Computed values

## monoclinic La11O24Y5 [No. 5]
r²SCAN results
distance to the next valence band: 0.07 eV

## trigonal Al2Bi2Cs2O7 [No. 164]
r²SCAN results
distance to the next valence band: 0.00 eV